DFT results

Ga9Pd2Ba3 (space group Immm) | r2SCAN | unscreened plasma frequency 3.30 eV | Fermi velocity v_F (rms) 5.03 ×10⁵ m/s | bulk resistivity × electron mean free path 25.1 ×10⁻¹⁶ Ω m² | ω_p,min 3.03 eV | largest principal value of ω_p 3.69 eV | best-axis ρλ 21.7 ×10⁻¹⁶ Ω m²
MnVTiN (space group I4mm) | r2SCAN | unscreened plasma frequency 3.56 eV | Fermi velocity v_F (rms) 3.49 ×10⁵ m/s | bulk resistivity × electron mean free path 15.3 ×10⁻¹⁶ Ω m² | ω_p,min 2.44 eV | largest principal value of ω_p 4.00 eV | best-axis ρλ 12.8 ×10⁻¹⁶ Ω m²
In4PdY5 (space group P4/mmm) | r2SCAN | unscreened plasma frequency 3.59 eV | Fermi velocity v_F (rms) 4.85 ×10⁵ m/s | bulk resistivity × electron mean free path 20.2 ×10⁻¹⁶ Ω m² | ω_p,min 2.72 eV | largest principal value of ω_p 3.95 eV | best-axis ρλ 16.9 ×10⁻¹⁶ Ω m²
CaLaInSn (space group Pmmm) | r2SCAN | unscreened plasma frequency 3.64 eV | Fermi velocity v_F (rms) 5.81 ×10⁵ m/s | bulk resistivity × electron mean free path 22.8 ×10⁻¹⁶ Ω m² | ω_p,min 3.50 eV | largest principal value of ω_p 3.77 eV | best-axis ρλ 21.7 ×10⁻¹⁶ Ω m²
GaRh4Sc2Ge (space group P4/mmm) | r2SCAN | unscreened plasma frequency 3.62 eV | Fermi velocity v_F (rms) 3.73 ×10⁵ m/s | bulk resistivity × electron mean free path 15.7 ×10⁻¹⁶ Ω m² | ω_p,min 2.80 eV | largest principal value of ω_p 3.97 eV | best-axis ρλ 12.9 ×10⁻¹⁶ Ω m²
IrMg6 (space group Cmcm) | r2SCAN | unscreened plasma frequency 4.54 eV | Fermi velocity v_F (rms) 6.01 ×10⁵ m/s | bulk resistivity × electron mean free path 15.5 ×10⁻¹⁶ Ω m² | ω_p,min 3.69 eV | largest principal value of ω_p 5.41 eV | best-axis ρλ 11.8 ×10⁻¹⁶ Ω m²
CoCu2Ac3O9 (space group P-3m1) | r2SCAN+U | unscreened plasma frequency 1.41 eV | Fermi velocity v_F (rms) 3.92 ×10⁵ m/s | bulk resistivity × electron mean free path 113 ×10⁻¹⁶ Ω m² | ω_p,min 1.38 eV | largest principal value of ω_p 1.46 eV | best-axis ρλ 111 ×10⁻¹⁶ Ω m²
YCdCr2O8 (space group I-4m2) | r2SCAN+U | unscreened plasma frequency 0.36 eV | Fermi velocity v_F (rms) 1.05 ×10⁵ m/s | bulk resistivity × electron mean free path 442 ×10⁻¹⁶ Ω m² | ω_p,min 0.33 eV | largest principal value of ω_p 0.41 eV | best-axis ρλ 335 ×10⁻¹⁶ Ω m²
Ti4Sc2Ge3C3 (space group C2/c) | r2SCAN | unscreened plasma frequency 3.26 eV | Fermi velocity v_F (rms) 4.01 ×10⁵ m/s | bulk resistivity × electron mean free path 19.7 ×10⁻¹⁶ Ω m² | ω_p,min 2.09 eV | largest principal value of ω_p 3.75 eV | best-axis ρλ 15.5 ×10⁻¹⁶ Ω m²
Y2CuAl8 (space group P4/mmm) | r2SCAN | unscreened plasma frequency 4.87 eV | Fermi velocity v_F (rms) 6.99 ×10⁵ m/s | bulk resistivity × electron mean free path 16.4 ×10⁻¹⁶ Ω m² | ω_p,min 3.57 eV | largest principal value of ω_p 5.41 eV | best-axis ρλ 13.8 ×10⁻¹⁶ Ω m²
D019 MoCo3 (space group P63/mmc) | r2SCAN | unscreened plasma frequency 2.31 eV | Fermi velocity v_F (rms) 1.77 ×10⁵ m/s | bulk resistivity × electron mean free path 18.6 ×10⁻¹⁶ Ω m² | ω_p,min 2.20 eV | largest principal value of ω_p 2.37 eV | best-axis ρλ 18.3 ×10⁻¹⁶ Ω m²
Sc3BBi (space group Cmmm) | r2SCAN | unscreened plasma frequency 2.14 eV | Fermi velocity v_F (rms) 2.77 ×10⁵ m/s | bulk resistivity × electron mean free path 32.5 ×10⁻¹⁶ Ω m² | ω_p,min 1.94 eV | largest principal value of ω_p 2.43 eV | best-axis ρλ 24.8 ×10⁻¹⁶ Ω m²
FeMn3Ta2 (space group R-3m) | r2SCAN | unscreened plasma frequency 2.18 eV | Fermi velocity v_F (rms) 1.66 ×10⁵ m/s | bulk resistivity × electron mean free path 18.9 ×10⁻¹⁶ Ω m² | ω_p,min 2.09 eV | largest principal value of ω_p 2.35 eV | best-axis ρλ 16.7 ×10⁻¹⁶ Ω m²
Ir7Hf3Si4 (space group C2/m) | r2SCAN | unscreened plasma frequency 2.86 eV | Fermi velocity v_F (rms) 3.58 ×10⁵ m/s | bulk resistivity × electron mean free path 23.5 ×10⁻¹⁶ Ω m² | ω_p,min 2.43 eV | largest principal value of ω_p 3.30 eV | best-axis ρλ 18.3 ×10⁻¹⁶ Ω m²
Pt3MgY2Si4 (space group P-4m2) | r2SCAN | unscreened plasma frequency 4.75 eV | Fermi velocity v_F (rms) 7.54 ×10⁵ m/s | bulk resistivity × electron mean free path 16.8 ×10⁻¹⁶ Ω m² | ω_p,min 3.00 eV | largest principal value of ω_p 5.42 eV | best-axis ρλ 13.0 ×10⁻¹⁶ Ω m²
BaAg6In12 (space group R-3m) | r2SCAN | unscreened plasma frequency 4.88 eV | Fermi velocity v_F (rms) 7.65 ×10⁵ m/s | bulk resistivity × electron mean free path 16.8 ×10⁻¹⁶ Ω m² | ω_p,min 4.11 eV | largest principal value of ω_p 5.22 eV | best-axis ρλ 15.0 ×10⁻¹⁶ Ω m²